First-principles data

* BaPdSn4 (Cmcm): r2SCAN bare intraband plasma frequency ħω_p 4.65 eV, lowest unscreened intraband plasma energy over electric-field directions 4.50 eV, lowest plasmon energy ħω_pl 12.03 eV, −ε1/ε2 at 633 nm 0.73, fraction of incident sunlight absorbed by an opaque specimen 30 %, luminous transmittance of a 10 nm thick film 23 %
* FeIr5 (Cm), (010) surface, 8.1 Å film: HSE12s density of states N(E) averaged over approximately EF ± 0.2 eV 0.609 states/eV per atom, spin polarisation near the Fermi level 1.51 %, maximum spin magnetic moment on a single atom 3.876 μ_B
* Sc2HfN3 (C2/m): r²SCAN+rVV10 (remark: 100% if the elements aren't told apart) Wulff area fraction of the main facet family 67 %
* MgZr4N6 (C2/m): r2SCAN computed minimum direct energy gap 1.17 eV
* Rh4GaGe3 (R3): r2SCAN (remark: metallic, and in good metals electrons carry most of the heat) B/G 2.46, longitudinal sound velocity 4.70 km/s, shear sound velocity 2.41 km/s, mean sound speed 2.70 km/s, Debye temperature TD 331 K, κ_min 0.90 W/m·K
* AgCrP2Se6 (C2): r²SCAN+rVV10 energy barrier for interlayer sliding 1.41 meV/Å^2
* LiVPO4 (Cmcm): HSE06 computed minimum direct energy gap 4.52 eV
* Rb2HfO3 (Pnma): Slack's formula on r²SCAN's elastic constants lattice thermal conductivity at 300 K from the Slack model 0.8 W/m·K
* ScFeB2 (Pnma): r²SCAN + spin-orbit coupling m_orb(Sc) for M ∥ c -0.004 μ_B, Fe orbital moment for magnetization along the a axis 0.028 μ_B
* SrNiPtAl5 (Imm2): r2SCAN real part of the dielectric constant at a wavelength of 633 nm -2.3, imaginary relative permittivity (2nk) at 633 nm 18
* cubic perovskite LaAlO3: DD-r²SCANH with spin-orbit coupling DD-r²SCANH direct–fundamental gap difference Eg,dir − Eg 0.12 eV
* Fe3SnSe2 (P6_3/mmc): LDA incompressibility 59 GPa
* SnSe2 (P6_3/mmc): HISS+SOC computed band gap Eg 0.00 eV; vs observed: SnSe2 (P-3m1): band gap = 1.02 eV
* AuIn7 (Fm-3m): r2SCAN (remark: metallic, and in good metals electrons carry most of the heat) B/G 10.5, longitudinal sound velocity 2.51 km/s, shear sound velocity 0.73 km/s, mean sound speed 0.83 km/s, Debye temperature TD 85 K, κ_min 0.26 W/m·K
* MgZrNi2Bi2 (I-42d): r²SCAN shifted to the HSE06 gap + spin-orbit coupling refractive index at 589 nm (E ⊥ c) 4.53, refractive index for 589 nm light polarised parallel to the c-axis 4.29
* SrCaPt (Pnma), (100) surface, ending in Sr over Ca: r2SCAN direction-averaged surface stress (tensile positive) 1.6 N/m
* Ti3VAl2N2 (P3m1): WC density of states N(E) averaged over approximately EF ± 0.4 eV 0.502 states/eV per atom
* hexagonal Co(0001) on AlP(111)B, lattice match 2: r²SCAN+rVV10 with HSE06 band edges (remark: this method failed a lab check: a barrier's change between two metals on one substrate) ΦBn 0.899 eV, ΦBp 1.37 eV
* Nb3Al2 (P4/mbm): HISS computed band gap Eg 0.00 eV
* CuAl2-type FeGe2, at 300 K: r2SCAN (remark: metallic, and in good metals electrons carry most of the heat; the lattice part leaves out scattering by electrons, so may be too high) Wiedemann–Franz estimate of the electron thermal conductivity in PBEsol at 300 K 16 W/m·K, phonon thermal conductivity (κph) 8.2 W/m·K, kL (no isotope scattering) 8.6 W/m·K, phonon thermal conductivity κph in grains of size 100 nm 5.6 W/m·K, lattice thermal diffusivity 3.0 mm²/s, volumetric heat capacity at constant volume 2.72 MJ/(m³ K), heat-capacity-weighted anharmonic linewidth (% of frequency) 1.2
* trigonal SiO2(10-10) grown on BiGaO3(010): r²SCAN+rVV10 with HSE06 band edges VBO (SiO2 relative to BiGaO3) -1.64 eV, CBO (SiO2 relative to BiGaO3) 3.29 eV
* a-Se0.6Si0.19Ga0.14Ge0.07: r²SCAN+D3 (remark: a learned potential made the glass) ΔE_form -0.396 eV per atom
* BaHfGe2O7 (C2), at 300 K: r2SCAN κL,a 4.5 W/m·K, lattice contribution to the b-axis thermal conductivity 2.7 W/m·K, lattice thermal conductivity along the c axis 5.0 W/m·K
* hexagonal YInO3 (P6_3cm), (11-20)-oriented surface, outermost layer O, subsurface 2 O, 3 In, 2 O, O and Y6O6: r2SCAN E_surf 1.04 J m-2
* La2ScRhO6 (P2_1/c): r2SCAN largest ωLO among the polar modes 667 cm-1
* Ba3Au2Bi2 (C2/m): r²SCAN+rVV10 Au–Au nearest-neighbor distance 2.82 Å, nearest-neighbour Au–Bi distance 3.07 Å, nearest-neighbour Ba–Au distance 3.26 Å
* Ca2EuP2 (P-3m1): HSE06 computed minimum direct energy gap 1.50 eV
* InBiTeSe (R-3m), 2 + 2 superlattice: PET-OMAD-S+D3(BJ) (machine-learned potential) (remark: doubtful: it relaxed to a cell whose proportions differ from the given one's by over 8%) ΔEf -0.29 eV per atom
* CaLa2MoO6 (P21/c): r²SCAN+U (remark: without LO-TO splitting) maximum zone-center phonon frequency (no LO-TO splitting) 664 cm-1
* tetragonal KBH4: r2SCAN m*_DOS (electrons) 1.8 mₑ, electron effective density of states (Nc) at 300 K 6.3e+19 per cm³, ΔE to next CB 0.00 eV, hole effective mass 3.4 mₑ, mdh* 5.8 mₑ, VB effective density of states at 300 K 3.5e+20 per cm³
* PtGa (P6_3/mmc): r2SCAN bare intraband plasma frequency ħω_p 7.08 eV, lowest unscreened intraband plasma energy over electric-field directions 4.75 eV, lowest plasmon energy ħω_pl 13.79 eV, −ε1/ε2 at 633 nm 0.20, fraction of incident sunlight absorbed by an opaque specimen 37 %, luminous transmittance of a 10 nm thick film 29 %
* Fr3MoF8 (I-42m): r²SCAN+U mean atomic volume 20.2 Å³ per atom